r2SCAN run on Sr2Ga2SiO7 (P21) finished: CV,m at 50 K = 42 J/(mol K), CV,m at 100 K = 103 J/(mol K), CV,m at 200 K = 179 J/(mol K), CV,m at 298 K = 221 J/(mol K), CV,m at 600 K = 272 J/(mol K), CV,m at 1000 K = 288 J/(mol K)
r²SCAN+rVV10 run on Hg3Se2Cl2 (I213) finished: vib. entropy (50 K) = 78.4 J/(mol K), vib. entropy (100 K) = 158.2 J/(mol K), vib. entropy (200 K) = 263.9 J/(mol K), vib. entropy (298 K) = 330.4 J/(mol K), vib. entropy (600 K) = 450.8 J/(mol K), vib. entropy (1000 K) = 539.7 J/(mol K)